DFT results

1. anatase titania, under biaxial strain of +2% in the (001) plane: PBEsol strain normal to the (001) plane -2.774 %
2. MgZn3S4 (space group Pmn21, no. 31), (100) surface plane, 7.7 Å thick film: PBE+D3(BJ) (remark: doubtful: it includes the strain energy of another functional's geometry) surface energy 0.73 J/m2
3. MgCuGe (space group P4/nmm), wavelength: 300, thickness: 10: PBEsol contrast of the reflectance between polarisations at 300 nm 4 points
4. SnGeSeTe (space group Pm, no. 6), isolated sheet, 1L: r²SCAN+rVV10 (remark: doubtful) cleavage energy 0.52 J/m2